{"formula": "tetragonal AlGaSrSe₄", "sg": "No. 125", "case": "at 300 kelvin", "xc": "r2SCAN+rVV10", "cutoff frequency for 50% of the phonon heat transport [cm⁻¹]": 44, "cutoff frequency for 90% of the phonon heat transport [cm⁻¹]": 129}
{"formula": "monoclinic HfAsO₄F", "sg": "No. 12", "case": "at 600 kelvin", "xc": "r²SCAN", "cutoff frequency for 50% of the phonon heat transport [cm⁻¹]": 60, "cutoff frequency for 90% of the phonon heat transport [cm⁻¹]": 325}
{"formula": "NaBa3TaS6", "sg": "R-3c", "case": "at 600 K", "xc": "r2SCAN+rVV10", "cutoff frequency for 50% of the phonon heat transport [cm⁻¹]": 34, "cutoff frequency for 90% of the phonon heat transport [cm⁻¹]": 93}
{"formula": "Lu2CCl2", "sg": "R-3m", "case": "at 600 K", "xc": "r2SCAN+rVV10", "cutoff frequency for 50% of the phonon heat transport [cm⁻¹]": 59, "cutoff frequency for 90% of the phonon heat transport [cm⁻¹]": 166}